First-principles data

Calculations on Cu3AsSeS3 in Amm2 with DFT (PBEsol) yield a volume of the conventional unit cell (32 atoms) of 598.9 Å³.

Calculations on SrC$_2$-II in No. 15 with DFT (PBE) yield a unit cell volume (Z = 4) of 235.4 Å³ and a volume per atom of 19.61 Å³.